BEEF-vdW, on RPBE's structures gives the TaPd12In3 (001) surface (P4/mmm) a BEEF-vdW hydrogen adsorption energy E_ads of -0.08 eV, a BEEF-vdW oxygen adsorption energy E_ads of 1.12 eV and a BEEF-vdW adsorption energy of H relative to that of O of -1.19 eV.